DFT results

Q: What does SOGGA give for V₂Ti₂SSe₇ (P3m1, #156)?
A: The magnetic moment per atom is 0.14 μ_B/atom.

Task: estimate the SCAN result for H₂MnO₂ (C2/m, #12).
Answer: magnetic moment per atom 0.00 μ_B/atom

Task: estimate the r2SCAN+U+rVV10 result for Ti3SBr6Cl (P3m1).
Answer: magnetic moment per atom 0.00 μ_B/atom

Task: estimate the DFT-r2SCAN result for GdZn2Si2 (I4/mmm).
Answer: magnetic moment per atom 1.41 μ_B/atom